Calculations on MnCu4Zn5 (space group P4/mmm) with r2SCAN (remark: metallic, and in good metals electrons carry most of the heat) yield a ratio of bulk modulus to shear modulus of 2.81, a longitudinal sound velocity of 4.70 km/s, a speed of sound (transverse waves) of 2.31 km/s, an average elastic wave velocity v_m of 2.59 km/s, a Debye characteristic temperature of 330 K and a κ_min of 0.95 W/mK.